DFT results

formula	space group	functional	result
monoclinic GaTaO₄ (gallium tantalate)	Pc, no. 7	HSEsol	volume of the conventional unit cell 119.5 Å³; number of formula units Z 2; volume per atom 9.960 Å³
monoclinic TaZrC	P2₁/m, no. 11	HSE06 hybrid DFT	volume of the conventional unit cell 91.35 Å³; number of atoms in the cell 6
monoclinic LuP₂O₂N₃	P2₁/c, no. 14	r2SCAN meta-GGA	volume of the conventional unit cell 354.9 Å³; number of atoms in the cell 32
tetragonal Zr₂N	P4₂/mnm, no. 136	PET-OMAD-S (machine-learned potential)	volume of the conventional unit cell (Z = 2) 94.01 Å³
cubic Sn₂Sc₆N	Fm3̄m, no. 225	HSE06 hybrid DFT	volume of the conventional unit cell (Z = 4) 721.3 Å³
orthorhombic SnZrO₄	Pmm2, no. 25	MACE-MPA-0+D3(BJ) (machine-learned potential)	volume of the conventional unit cell 307.9 Å³; number of atoms in the cell 24; volume per atom 12.83 Å³
L10 AuCu	P4/mmm	EAM (force field)	volume of the conventional unit cell (2 atoms) 28.85 Å³
Ba2In2O5	Ima2	r²SCAN+rVV10	volume of the conventional unit cell (36 atoms) 607.0 Å³
GeC	Cm	GFN1-xTB (tight binding)	volume of the conventional unit cell 171.5 Å³; number of formula units Z 6
hexagonal CuBi	P6₃/mmc, no. 194	DFT (PBE)	volume of the conventional unit cell (4 atoms) 87.82 Å³; volume per atom 21.96 Å³
NiAg6Au17	P-62m	r2SCAN meta-GGA	volume of the conventional unit cell 413.0 Å³; number of formula units Z 1
trigonal ZnCd₃Se₄	P3m1, no. 156	DFT (PBEsol)	volume of the conventional unit cell 213.7 Å³; number of atoms in the cell 8